r2SCAN+rVV10 run on Ag1 Cl6 Pd1 [C2/c] finished: cell volume = 761.3 Å³, number of atoms in the cell = 32, volume per atom = 23.79 Å³
r2SCAN run on O6 Ra1 Sn1 W1 [Pnma] finished: unit cell volume = 612.7 Å³, number of formula units Z = 4
r2SCAN run on H4 In1 Rb1 [I41/a] finished: volume of the conventional unit cell (Z = 4) = 446.6 Å³
r2SCAN run on O6 Ta2 Ti1 [Cm] finished: unit cell volume = 412.0 Å³, number of formula units Z = 4, volume per atom = 11.44 Å³
HSE06 run on hexagonal barium dibromide finished: unit cell volume (9 atoms) = 309.0 Å³, volume per atom = 34.34 Å³
r2SCAN run on Ni1 Pt2 Zr1 [I4/mmm] finished: unit cell volume (8 atoms) = 122.7 Å³
r2SCAN+SOC run on Ta4NbMo2 [Cmmm] finished: unit cell volume (14 atoms) = 248.5 Å³, volume per atom = 17.75 Å³
r2SCAN+U run on SrMnO2 [R-3m] finished: unit-cell volume (hexagonal axes) = 165.4 Å³, number of formula units Z = 3, volume per atom = 13.78 Å³
r2SCAN run on Ca1 Ir2 Nb1 Ti1 [I-4m2] finished: volume of the conventional unit cell = 200.2 Å³, number of atoms in the cell = 10, volume per atom = 20.02 Å³
r2SCAN run on wurtzite magnesium telluride [P63mc] finished: cell volume = 134.9 Å³, number of atoms in the cell = 4, volume per atom = 33.73 Å³
r2SCAN+rVV10 run on C8H12FeKN8 [C2/c] finished: conventional cell volume (Z = 4) = 1322 Å³, volume per atom = 11.02 Å³
GAM run on Nb5 Rh1 [P2/m] finished: unit-cell volume (6 atoms) = 105.0 Å³
r2SCAN+rVV10 run on HgGa2S2 [Pbca] finished: volume of the unit cell = 475.8 Å³, number of formula units Z = 4, volume per atom = 23.79 Å³
r2SCAN run on Br6 In1 Rb2 Sc1 [R-3] finished: unit cell volume (hexagonal axes) = 1102 Å³, number of atoms in the cell = 30, volume per atom = 36.75 Å³
r2SCAN+rVV10 run on nickel monotelluride [R3m] finished: unit cell volume (hexagonal axes, Z = 9) = 338.9 Å³
rigid-ion Morse (force field) run on Al4 O8 Si1 [C2/m] finished: unit cell volume (26 atoms) = 240.1 Å³
HSE06 run on AuPt2Zn [P4/mmm] finished: unit cell volume = 61.59 Å³, number of formula units Z = 1
PBEsol run on Hf3 N4 Y1 [P63/mmc] finished: unit cell volume (Z = 2) = 191.8 Å³, volume per atom = 11.99 Å³
PET-OMat-S (machine-learned potential) run on Cd1 O5 Sn2 [Cmcm] finished: unit-cell volume (32 atoms) = 470.9 Å³
r2SCAN run on CrGe3 [Pmma] finished: unit-cell volume (Z = 8) = 640.0 Å³
PBEsol run on Ag2CdSnSe3Te [Cm] finished: cell volume = 456.6 Å³, number of atoms in the cell = 16
r2SCAN+rVV10 run on Hf2PS2 [R-3m] finished: volume of the conventional unit cell (hexagonal axes, 15 atoms) = 306.1 Å³
r2SCAN+U run on Li3V5O8 [P1] finished: conventional cell volume (Z = 1) = 144.3 Å³
PET-MAD-S 1.6 (machine-learned potential) run on C1 W1 Zr1 [P42/mcm] finished: conventional cell volume (Z = 4) = 160.5 Å³, volume per atom = 13.38 Å³